| Crystal | Symmetry | Method | C_abs/V of a small sphere in water (400–700 nm) [μm²/μm³] | C_abs/V of a small sphere in water (700–1350 nm) [μm²/μm³] |
|---|---|---|---|---|
| ScIr2Sn2 | Pmmn | DFT-r2SCAN | 13 | 5.7 |